Simulation summary

orthorhombic Fe3Pt2Ni7 [Pmmm] by MACE-MPA-0 (machine-learned potential) => volume of the unit cell 145.1 Å³, number of formula units Z 1
cubic beryllium telluride (BeTe) [F-43m] by GGA-PBEsol => volume of the conventional unit cell (8 atoms) 176.8 Å³
FeCo6Pt [P4/mmm] by PET-OMat-S (machine-learned potential) => volume of the unit cell (Z = 1) 92.91 Å³
ilmenite-type magnesium metagermanate [R-3] by r2SCAN+rVV10 => cell volume V (hexagonal axes, 30 atoms) 288.9 Å³
tetragonal WCu2Al [P4/mmm] by PET-OMAD-S (machine-learned potential) (remark: doubtful: it relaxed to a cell whose proportions differ from the given one's by over 8%) => unit cell volume (4 atoms) 52.61 Å³
orthorhombic Pb2CdWO6 [Imm2] by GGA-PBEsol => cell volume V 294.0 Å³, number of atoms in the cell 20, volume per atom 14.70 Å³
tetragonal BeSc2SiN4 [I-42m] by GGA-PBEsol => cell volume V 180.1 Å³, number of atoms in the cell 16
rhombohedral rubidium germanium iodide (RbGeI3) [R3c] by r2SCAN meta-GGA => unit cell volume (hexagonal axes) 1331 Å³, number of atoms in the cell 30
ErFeNiSi2 [I-4m2] by GGA-PBE => unit cell volume 148.2 Å³, number of atoms in the cell 10, volume per atom 14.82 Å³
Pd2GeSi [Pmc21] by GGA-PBEsol => cell volume 121.5 Å³, number of atoms in the cell 8, volume per atom 15.19 Å³
tetragonal CaMg9Ag2 [I4_1/amd] by r2SCAN meta-GGA => conventional cell volume 1099 Å³, number of formula units Z 4, volume per atom 22.90 Å³
FeSb [P63/mmc] by GGA-PBEsol => cell volume V (4 atoms) 67.24 Å³